Task: estimate the r2SCAN with spin–orbit coupling result for SrCuNb2O6F (I-4m2) (remark: The undoped crystal's own electrons and holes change the coefficient by 10 μV/K or more up to 10²⁰ per cm³ at 300 K, up to 10²¹ at 600 K and up to 10²¹ at 900 K, and the second set's often at heavier doping and lower temperature too. Those values, of which some even have their sign reversed, hang on the gap, and on giving electrons and holes the same relaxation time. r2SCAN usually makes a gap too narrow. HSE06 gives these bands a gap of 1.28 eV; The holes are so heavy that they may hop rather than move in bands, which the calculation assumes).
Answer: Seebeck tensor component S_aa at room temperature without doping -307 uV/K, Seebeck tensor component S_aa at 600 K without doping -201 uV/K, Seebeck tensor component S_aa at 900 K without doping -166 uV/K, intrinsic c-axis thermopower at room temperature 194 uV/K, intrinsic c-axis thermopower at 600 K 165 uV/K and intrinsic c-axis thermopower at 900 K 163 uV/K

Task: estimate the r2SCAN with spin–orbit coupling result for zirconium diselenide (P63mc, #186) (remark: The undoped crystal's own electrons and holes change the coefficient by 10 μV/K or more up to 10¹⁸ per cm³ at 600 K and up to 10¹⁹ at 900 K, and the second set's often at heavier doping and lower temperature too. Those values hang on the gap, and on giving electrons and holes the same relaxation time. r2SCAN usually makes a gap too narrow. HSE06 gives these bands a gap of 0.92 eV).
Answer: Seebeck tensor component S_aa at 600 K without doping -107 uV/K, Seebeck tensor component S_aa at 900 K without doping -105 uV/K, intrinsic c-axis thermopower at 600 K 640 uV/K and intrinsic c-axis thermopower at 900 K 460 uV/K